Formula  Space group  System  Theory  Remark  Result
AlPd₆Ti  P4/mmm  -  r2SCAN  -  principal component of the electric field gradient at the titanium site 0.01 ×10²¹ V/m²; principal component of the electric field gradient at the aluminum site 0.03 ×10²¹ V/m²
inverse trirutile Cr2WO6  P42/mnm  -  PBEsol+U  -  highest polar LO phonon frequency 781 cm-1
Sn₃Ir₄MgY₂  P4̄m2  -  r2SCAN  -  minimum Ir–Sn interatomic distance 2.57 Å; minimum Mg–Ir interatomic distance 2.68 Å; minimum Y–Ir interatomic distance 3.24 Å
BaTa2O6  Pbam  -  r2SCAN  -  centre wavenumber of the strongest Raman band 57 cm-1; integrated intensity of the strongest Raman line as a percentage of the total 20; absolute Raman efficiency of the dominant peak 300 ×10⁻⁹ per cm per sr; combined scattering efficiency of all Raman-active modes 1500 ×10⁻⁹ per cm per sr; directionally averaged high-frequency permittivity 4.51
CsNpTe2  P63/mmc  -  r²SCAN+rVV10  -  magnetization M 1.00 μ_B/atom
Al₂GaRbI₈  P3̄  -  r²SCAN+rVV10  -  principal component of the electric field gradient at the rubidium site 0.165 ×10²¹ V/m²; asymmetry parameter of the electric field gradient at Rb 0.00; Rb quadrupolar coupling magnitude 0.534 MHz; highest ν_NQR(Rb) 0.267 MHz; principal component of the electric field gradient at the gallium site -0.47 ×10²¹ V/m²; asymmetry parameter of the electric field gradient at Ga 0.00
osmium digermanide  C2/m  -  r2SCAN  -  E_form -0.06 eV atom⁻¹
Sn₄Pd₁₅Y  P4/mmm  element: Sn  r2SCAN  -  ¹¹⁹Sn IS range over all sites 0.03 mm/s; peak separation of the ¹¹⁹Sn quadrupole doublet 0.07 mm/s
U₃Ba₄NaO₁₂  Im3̄m  -  HSE06  -  computed bandgap energy 3.82 eV
NaBC  P-6m2  -  r2SCAN  -  elastic-constant Debye temperature T_D 1026 K
Ag₆SbO₆  P3̄1c  -  r2SCAN  -  principal component of the electric field gradient at the antimony site -0.93 ×10²¹ V/m²; asymmetry parameter of the electric field gradient at Sb 0.00; Sb quadrupolar coupling magnitude 12.2 MHz; highest ν_NQR(Sb) 3.65 MHz; principal component of the electric field gradient at the oxygen site 6.38 ×10²¹ V/m²; asymmetry parameter of the electric field gradient at O 0.54
CdCu₂CaBa₂O₆  P4/mmm  -  r2SCAN  -  magnetization M 0.00 μ_B/atom
delafossite platinum cobaltate  -  -  r2SCAN  -  relative increase in electrical resistivity with temperature at 300 K 0.36 % per K; ρ(77 K) 0.65 uOhm cm; 8 nm wire resistivity at 300 K along the best of three axes 8.1 uOhm cm; 300 K current-weighted mean free path of conduction electrons 58 nm; Drude scattering time τ at 300 K 56 fs; electronic thermal conductivity LσT at 300 K (Wiedemann–Franz) 190 W/(m·K)
V₃Sr₂O₉  Cc  -  r²SCAN+U and HSE06  signs depend on the cell's orientation  piezoelectric constant d11 0.0 pC/N; piezoelectric constant d12 0.7 pC/N; piezoelectric constant d13 -3.2 pC/N; piezoelectric constant d15 -4.4 pC/N; piezoelectric constant d24 -0.2 pC/N; piezoelectric constant d26 0.6 pC/N
Al₉Cu₂Sr  I4₁/amd  -  r2SCAN  -  interband part of Im ε(ω) at a photon energy of 3 eV 14; interband part of Im ε(ω) at a photon energy of 5 eV 4.3
Sn₂PtRuNb₂ (001)  I4̄2d  a half-occupied layer of RuPt termination above Nb₂Sn₂, from the bulk band edges  HSE06  -  surface electron affinity χ 3.69 eV